La3CoIn (P63/mmc) was studied in r2SCAN, where its 5d orbital population per La atom (occupied states) equals 2.3, its occupied La 5d band center relative to the Fermi level equals -1.72 eV, its 4f orbital population per La atom (occupied states) equals 0.2, its occupied La 4f band center relative to the Fermi level equals -1.37 eV, its 3d orbital population per Co atom (occupied states) equals 7.9 and its occupied Co 3d band center relative to the Fermi level equals -1.96 eV.
trigonal Ge₃Te₂Se (No. 156) was studied in r²SCAN+rVV10, where its 4s orbital population per Ge atom (occupied states) equals 1.9, its mean energy of the filled germanium 4s states measured from the valence band edge equals -7.46 eV, its 4p orbital population per Ge atom (occupied states) equals 2.1, its 5s orbital population per Te atom (occupied states) equals 1.8, its mean energy of the filled tellurium 5s states measured from the valence band edge equals -11.62 eV and its 5p orbital population per Te atom (occupied states) equals 4.1.
Pr2Co2Al (C2/c) was studied in r2SCAN, where its 5d orbital population per Pr atom (occupied states) equals 2.4, its occupied Pr 5d band center relative to the Fermi level equals -1.94 eV, its 3d orbital population per Co atom (occupied states) equals 7.9, its occupied Co 3d band center relative to the Fermi level equals -1.81 eV, its 3p orbital population per Al atom (occupied states) equals 2.3 and its occupied Al 3p band center relative to the Fermi level equals -2.11 eV.
ZrTe3O8 (Ia-3) was studied in r2SCAN, where its 4d orbital population per Zr atom (occupied states) equals 1.7, its mean energy of the filled zirconium 4d states measured from the valence band edge equals -3.32 eV, its 5s orbital population per Te atom (occupied states) equals 1.4, its mean energy of the filled tellurium 5s states measured from the valence band edge equals -7.78 eV, its 5p orbital population per Te atom (occupied states) equals 1.9 and its mean energy of the filled tellurium 5p states measured from the valence band edge equals -3.86 eV.
Within r2SCAN, orthorhombic Ag₄GaSn (No. 74) is found to have a 4d orbital population per Ag atom (occupied states) of 9.8, an occupied Ag 4d band center relative to the Fermi level of -5.15 eV, a 4s orbital population per Ga atom (occupied states) of 1.5, an occupied Ga 4s band center relative to the Fermi level of -6.36 eV, a 4p orbital population per Ga atom (occupied states) of 2.5 and an occupied Ga 4p band center relative to the Fermi level of -3.26 eV.
triclinic C₁₃H₁₄N₄O₅ (No. 2) was studied in r²SCAN+rVV10, where its 2p orbital population per C atom (occupied states) equals 2.8, its mean energy of the filled carbon 2p states measured from the valence band edge equals -5.28 eV, its 1s orbital population per H atom (occupied states) equals 0.7, its mean energy of the filled hydrogen 1s states measured from the valence band edge equals -5.94 eV, its 2p orbital population per O atom (occupied states) equals 4.5 and its mean energy of the filled oxygen 2p states measured from the valence band edge equals -3.44 eV.
monoclinic BaLa₂Ge₂S₈ (No. 9) was studied in r²SCAN+rVV10, where its 5p orbital population per Ba atom (occupied states) equals 6.0, its mean energy of the filled barium 5p states measured from the valence band edge equals -11.75 eV, its 5d orbital population per La atom (occupied states) equals 1.6, its 4f orbital population per La atom (occupied states) equals 0.2, its mean energy of the filled lanthanum 4f states measured from the valence band edge equals -1.30 eV and its 4s orbital population per Ge atom (occupied states) equals 1.2.
C15H10MnO7 (C2/c) was studied in r²SCAN+rVV10, where its 3d orbital population per Mn atom (occupied states) equals 5.2, its mean energy of the filled manganese 3d states measured from the valence band edge equals -1.63 eV, its 1s orbital population per H atom (occupied states) equals 0.5, its mean energy of the filled hydrogen 1s states measured from the valence band edge equals -7.10 eV, its 2p orbital population per C atom (occupied states) equals 2.5 and its mean energy of the filled carbon 2p states measured from the valence band edge equals -5.61 eV.
Within r²SCAN+rVV10, Sc4Bi3Se (Cmmm) is found to have a 3d orbital population per Sc atom (occupied states) of 1.8, an occupied Sc 3d band center relative to the Fermi level of -2.63 eV, a 6s orbital population per Bi atom (occupied states) of 1.7, an occupied Bi 6s band center relative to the Fermi level of -11.47 eV, a 6p orbital population per Bi atom (occupied states) of 4.0 and an occupied Bi 6p band center relative to the Fermi level of -2.92 eV.
Within r2SCAN, cubic TaRuOsAl (No. 216) is found to have a 3p orbital population per Al atom (occupied states) of 2.3 and an occupied Al 3p band center relative to the Fermi level of -4.25 eV.
tetragonal Sr₂PtAu (No. 123) was studied in r2SCAN, where its 5d orbital population per Pt atom (occupied states) equals 9.6, its occupied Pt 5d band center relative to the Fermi level equals -2.65 eV, its 5d orbital population per Au atom (occupied states) equals 9.9 and its occupied Au 5d band center relative to the Fermi level equals -4.66 eV.
monoclinic TaS₅ (No. 11) was studied in r²SCAN+rVV10, where its 5d orbital population per Ta atom (occupied states) equals 3.7, its 3p orbital population per S atom (occupied states) equals 4.2 and its occupied S 3p band center relative to the Fermi level equals -4.34 eV.